Task: estimate the DFT (r2SCAN) result for RhO2 (P42/mnm).
Answer: share of the equilibrium shape on {001} 0.0 %